Computed values

r²SCAN+D4 gives Zn8AsP7Se8S16 (Cm, no. 8) a cell volume V (80 atoms) of 1700 Å³ and a volume per atom of 21.25 Å³.

PBE+U predicts that Cd4FeGaO7 (P63/mmc) has a cell volume V (26 atoms) of 373.9 Å³.

DFT (PBEsol) gives Hg2Zn3Se3Te2 (Cm) a cell volume V of 537.8 Å³, a number of atoms in the cell of 20 and a volume per atom of 26.89 Å³.

DFT (PBEsol) predicts that MgHgIrCu3 (R3m) has a cell volume V (hexagonal axes, Z = 3) of 262.3 Å³.

MACE-MPA-0 (machine-learned potential) gives Sr2ZnOsO6 (Fm-3m, no. 225) a cell volume V (40 atoms) of 517.2 Å³.

r2SCAN meta-GGA gives Rb2BaSn2Te4 (C2/m, no. 12) a cell volume V (Z = 2) of 731.1 Å³ and a volume per atom of 40.62 Å³.

r2SCAN meta-GGA predicts that BaPdScS3 (Cmcm, no. 63) has a cell volume V of 525.8 Å³ and a number of atoms in the cell of 24.

DFT (PBEsol) gives Mo3CrN4 (P-6m2, no. 187) a cell volume V (8 atoms) of 74.63 Å³ and a volume per atom of 9.329 Å³.

PET-OMat-S (machine-learned potential) predicts that Hf3Ti3N4 (R32) has a cell volume V (hexagonal axes) of 379.8 Å³ and a number of formula units Z of 3.

r²SCAN+rVV10 gives TlAcTe2 (P63/mmc, no. 194) a cell volume V (8 atoms) of 320.4 Å³.

HSE06 hybrid DFT gives sodium bismuth tungstate (P2/c, no. 13) a cell volume V of 316.1 Å³, a number of formula units Z of 2 and a volume per atom of 13.17 Å³.

PET-OMat-S (machine-learned potential) predicts that HfTaCr2C4 (R-3m, no. 166) has a cell volume V (hexagonal axes, 24 atoms) of 248.0 Å³.

PET-OMat-S (machine-learned potential) gives Pd2Cd5In (P3m1, no. 156) a cell volume V (Z = 1) of 166.8 Å³.

DFT-LDA gives PbH4 (Cmcm, no. 63) a cell volume V (Z = 4) of 213.4 Å³.

AM05 predicts that silicon carbide (Pm, no. 6) has a cell volume V of 81.12 Å³ and a number of formula units Z of 4.

r2SCAN meta-GGA predicts that nickel arsenide (I4/mmm, no. 139) has a cell volume V of 144.6 Å³ and a number of atoms in the cell of 8.